DFT results

Task: estimate the DFT (LDA) result for NbZnNO in P4/nmm, no. 129.
Answer: cell volume 83.44 Å³ and number of formula units Z 2